[HSE06] orthorhombic Fe₆OF₁₁ (Amm2): max abs(m) in Fe atomic spheres = 4.00 μB, max abs(m) in O atomic spheres = 0.28 μB
[r2SCAN] tetragonal PaTcPO (P4/nmm): number of 6d electrons per protactinium atom in filled states = 2.1, occupied Pa 6d band centre relative to EF = -4.75 eV, number of 5f electrons per protactinium atom in filled states = 1.8, occupied Pa 5f band centre relative to EF = -1.92 eV, number of 4d electrons per technetium atom in filled states = 6.3, occupied Tc 4d band centre relative to EF = -2.72 eV
[r2SCAN+D4] monoclinic Hf₂Te₁₁ (C2/m): mass density = 6.52 g/cm³, energy relative to competing phases = 25 meV/atom, DOS(EF) = 0.25 per eV per atom
[r2SCAN] cubic CuCr₄RhSe₈ (F4̄3m): main component Vzz of the EFG tensor at Cu = 0.00 ×10²¹ V/m², main component Vzz of the EFG tensor at Cr = -0.93 ×10²¹ V/m², EFG asymmetry (Cr) = 0.00, Cr quadrupolar coupling constant CQ (absolute value) = 3.38 MHz, max. NQR freq. (Cr) = 1.69 MHz, main component Vzz of the EFG tensor at Rh = 0.00 ×10²¹ V/m²
[r2SCAN+rVV10] Fm3̄m NdTe(100) grown on P6₃/mmc Sm(0001): work of separation = 1.52 J/m², shortest distance across the interface = 3.15 Å, Φ(NdTe) − Φ(Sm) = 0.0500 eV
[r2SCAN] orthorhombic La₄NiPdN₄ (Cmmm), +3.6% biaxial strain in the (001) plane (remark: doubtful: the average over energy may be far from the value at the Fermi level itself, and can even change the other way): density of states N(E) averaged over approximately EF ± 0.2 eV = 0.176 states/eV per atom
[r2SCAN] tetragonal GdNi₂P₂ (I4/mmm): shear elastic modulus = 91.5 GPa, E-modulus = 228 GPa, Poisson's ratio = 0.25, mass density = 7.91 g/cm³, bulk modulus under hydrostatic loading = 152 GPa, universal anisotropy = 0.30
[PET-OMat-S (machine-learned potential)] cubic Zr₃N₄, +2% biaxial strain in the (001) plane: strain energy per atom = 9.051 meV/atom, average in-plane normal stress (+ tensile, − compressive) = 5.914 GPa
[GW (G₀W₀@r2SCAN)] LaAlSe2 (Cm), at 3 GPa (remark: doubtful): calculated lowest direct bandgap = 1.666 eV
[r2SCAN+rVV10] Zr₁₃Ti₁₁.₇Si₈.₇O₆₆.₇ glass (remark: a learned potential made the glass): ρ = 4.06 g/cm³
[r2SCAN] tetragonal Ti₄Rh₅Pt₄ (I4/m): calculated Eg = 0.00 eV
[r2SCAN+rVV10] triclinic C₂₈H₂₂Br₄O₄ (P1̄): hole mass 14° off the a-axis = 0.54 mₑ, hole effective mass at 20° from the normal to the ab plane = 6.5 mₑ
[r2SCAN+rVV10] chalcopyrite InAlAs₂: formation enthalpy = -0.48 eV atom⁻¹
[r2SCAN] orthorhombic YInGaSn (Pmmm): shear elastic modulus = 30.0 GPa, E-modulus = 78.0 GPa, Poisson's ratio = 0.30, mass density = 6.99 g/cm³, bulk modulus under hydrostatic loading = 65.5 GPa, universal anisotropy = 0.24
[r2SCAN with HSE06 band edges] CaSc2TiO6 (R3), Al on Ti's site (remark: further charges may be stable): zero-phonon line (ZPL) for electron capture at q = 0 = 4.05 eV, lattice reorganization energy λ (e⁻ capture, initial q = 0) = 1.29 eV, ⟨ħω⟩ (e⁻ capture, initial q = 0) = 68 meV, lower-bound estimate of the Huang–Rhys parameter S for electron trapping in charge state 0 = 19.0, classical barrier height Eb for radiationless electron capture at defect charge 0 = 1.46 eV, peak photon energy emitted if electron capture by the 0 charge state is radiative = 2.75 eV
[r2SCAN] tetragonal Rh₃Al (I4/mmm): Rh 4d partial density of states at the Fermi level per eV per Rh atom = 0.74, Al 3p partial density of states at the Fermi level per eV per Al atom = 0.15
[r2SCAN] hexagonal Zr₂NiAs₂ (P6₃/mmc): particle elongation (Gibbs–Wulff construction) = 1, flatness of the crystal's equilibrium form = 1.06, dominant facet family's share of the equilibrium crystal shape (ECS) area = 55 %, weighted surface energy of the Wulff shape = 1.45 J/m², E_f of a 5 nm nanoparticle = -0.942 eV atom⁻¹, ECS sphericity = 0.95
[r2SCAN] ZnIn6Sn (C2/m): plasma frequency = 8.32 eV, vF,rms = 12.6 ×10⁵ m/s, ρλ = 9.36 ×10⁻¹⁶ Ω m², plasma frequency along the direction where it is lowest = 8.15 eV, highest plasma frequency ωp in any direction = 8.55 eV, product of bulk resistivity and mean free path (ρ0λ) along the optimal axis = 9.08 ×10⁻¹⁶ Ω m²
[r2SCAN] Rb4Hg2O (C2/m): average QTAIM charge of Rb = 0.69 e, average QTAIM charge of Hg = -0.64 e, average QTAIM charge of O = -1.50 e
[r2SCAN] cubic Ca₃Ni₄In₄ (I4̄3m), (110) facet, In termination above 2 Ca: electron work function = 3.44 eV
[HSE06] rhombohedral SrRhF₆ (R3̄): calculated Eg = 2.24 eV
[r2SCAN+rVV10] tetragonal Rb₄VS₄ (P4₂/nmc): energy above the ground-state hull = 0.0 meV/atom, cohesive energy = 3.64 eV atom⁻¹, mass density = 3.02 g/cm³
[SevenNet-0 (machine-learned potential)] tetragonal Ti₂Pt₂Ni₂InAl (P4̄m2), +0.5% uniaxial strain along [001]: lowest Γ-point phonon frequency excluding acoustic modes (imaginary reported as negative) = -51.98 cm^-1
[r2SCAN+rVV10] B₁₉.₉Si₁₃.₄Ca₅O₆₁.₇ glass (remark: a learned potential made the glass; the cells have voids): harmonic phonon specific heat at 500 K = 1.06 J g⁻¹ K⁻¹, harmonic phonon specific heat at 600 K = 1.13 J g⁻¹ K⁻¹
[r2SCAN] Sr2Zn2In (C2/c): interband part of Im ε(ω) at a photon energy of 3 eV = 6.1, interband part of Im ε(ω) at a photon energy of 5 eV = 4.1
[r2SCAN+U] LaTi₀.₂₅Co₀.₇₅O₃ (Pnma), random-alloy phase: mean absolute spin magnetic moment within Co atomic spheres = 2.68 μB, mean absolute spin magnetic moment within O atomic spheres = 0.07 μB
[r2SCAN] orthorhombic SrZnOS (Cmc2₁): Raman shift of the strongest line = 55 cm^-1, percent of the area under the Raman spectrum due to the strongest band = 19, scattering efficiency per unit path length and solid angle of the strongest Raman peak = 33 ×10⁻⁹ per cm per sr, total Raman efficiency S_tot = 170 ×10⁻⁹ per cm per sr, orientationally averaged clamped-ion permittivity = 4.24
[PBEsol+DMFT at 600 K with a fixed double counting] cubic Ti₂Ni (Fd3̄m), double counting: fixed, bands: pbesol, kelvin: 600: magnetic-ion contribution to the states at the poorer edge of the DMFT gap (0 if there is no gap or a wide band sets it) = 0.00 %
[HSE06] tetragonal Cd₄Te₂SeS (I4̄2m): calculated Eg = 1.38 eV
[r2SCAN] Er2SiO4S (Cmce): mean onsite force constant of the erbium atoms = 198 N/m, mean onsite force constant of the silicon atoms = 768 N/m, mean onsite force constant of the oxygen atoms = 290 N/m, mean onsite force constant of the sulfur atoms = 132 N/m
[r2SCAN] cubic Sr₆TiO₈ (Fm3̄m): conduction-band effective mass = 1.40 mₑ
[HSE06] orthorhombic TlAlSiO₄ (Pnma), P at the Si position: (0/+1) thermodynamic transition level above the valence band edge = 4.78 eV, (0/+1) thermodynamic transition level below the conduction band edge = 0.04 eV